Crystal & Symmetry & Method & Vibrational entropy at 50 K [J/(mol K)] & Vibrational entropy at 100 K [J/(mol K)] & Vibrational entropy at 200 K [J/(mol K)] & Vibrational entropy at 298 K [J/(mol K)] & Vibrational entropy at 600 K [J/(mol K)] & Vibrational entropy at 1000 K [J/(mol K)] \\
\hline
BaSrMgAs$_2$ & #36 & r²SCAN+rVV10 & 26.0 & 74.5 & 146.5 & 193.0 & 278.5 & 341.5 \\
CoNb4S8 & P63/mmc & r2SCAN meta-GGA & 16 & 70 & 200 & 306 & 516 & 679 \\
full-Heusler Co$_2$FeAl & - & r2SCAN meta-GGA & 2.4 & 17.2 & 57.2 & 90.0 & 154.8 & 204.8 \\
CdCr$_2$S$_4$ thiospinel & - & r2SCAN meta-GGA & 13.3 & 48.3 & 123.2 & 181.3 & 295.4 & 382.9 \\
C$_{18}$H$_{20}$CoN$_4$O$_6$ & #2 & r²SCAN+rVV10 & 49 & 147 & 318 & 475 & 902 & 1343 \\
Mg$_2$Ga$_2$Se$_3$S$_2$ & #164 & r²SCAN+rVV10 & 27.0 & 90.0 & 200.7 & 279.0 & 429.3 & 541.8 \\
EuClF & #129 & r2SCAN meta-GGA & 11.1 & 34.5 & 73.8 & 101.1 & 151.5 & 189.3 \\
C7H5CuN3O2 & Pnma & r²SCAN+rVV10 & 27 & 72 & 153 & 221 & 396 & 567 \\
MgZnMn2O6 & R3 & r²SCAN+U & 5 & 26 & 88 & 151 & 296 & 416 \\
Li2C2O2N8·4H2O & P-1 & r²SCAN+rVV10 & 23 & 81 & 205 & 317 & 590 & 845 \\
Cu$_2$ZnMnS$_4$ & #121 & r2SCAN meta-GGA & 28.8 & 82.4 & 177.6 & 246.4 & 379.2 & 480.0 \\
SrBe3O4 & P-62c & r2SCAN meta-GGA & 4.8 & 22.4 & 64.8 & 105.6 & 209.6 & 301.6 \\